Simulation summary

Ti in Al at 550 K; r²SCAN; volume added per dissolved atom 0.867 Å³